DFT results

Formula & Symmetry & Method & Result \\
\hline
Ga5 Hf1 Mo1 Ni1 & Pmm2 & GGA-PBEsol & conventional cell volume (8 atoms) 120.5 Å³ \\
Mn1 Sn2 & I4/mcm & PBE+D3 & unit cell volume 229.1 Å³; number of atoms in the cell 12 \\
As1 Mo1 & P$\bar{6}$m2 & r²SCAN & volume of the conventional unit cell (2 atoms) 32.29 Å³ \\
Cr1 Hf1 Mo1 & Imma & r²SCAN & volume of the conventional unit cell 200.2 Å³; number of atoms in the cell 12 \\
O1 Se1 Sr2 & Cmcm & SevenNet-l3i5 (machine-learned potential) & cell volume 417.8 Å³; number of atoms in the cell 16; volume per atom 26.11 Å³ \\
ordered Zn$_{0.25}$Cd$_{0.25}$Hg$_{0.5}$Te & Cm & GGA-PBEsol & volume of the conventional unit cell 1052 Å³; number of atoms in the cell 32 \\
Ag3 Pd4 Sn2 & C2/m & GGA-PBEsol & volume of the conventional unit cell 295.1 Å³; number of atoms in the cell 18 \\
Ba3 S4 Sn1 & Pmm2 & SevenNet-0 (machine-learned potential) & volume of the unit cell 256.6 Å³; number of formula units Z 1 \\
Ba1 Co1 Er2 O5 & Pnma & r²SCAN+U & volume of the unit cell (36 atoms) 483.8 Å³; volume per atom 13.44 Å³ \\
Sn3SiO8 & C2 & rigid-ion Morse (force field) & cell volume 296.5 Å³; number of formula units Z 2 \\
SrGaScS4 & P4/nbm & MACE-MPA-0 (machine-learned potential) & cell volume (Z = 2) 359.1 Å³ \\
Fe3 Ni1 & P4/mmm & r²SCAN & cell volume V (4 atoms) 46.36 Å³ \\